Simulation summary

Task: estimate the r2SCAN+U result for K$_4$Ni$_3$F$_{10}$ (I4/mmm).
Answer: magnetic moment 0.00 μB per formula unit

Q: What does r2SCAN+U+rVV10 give for K$_2$MnF$_5$ (C2/m) (remark: the magnetic order is undecided)?
A: The total magnetic moment is 4.0 μB/formula unit.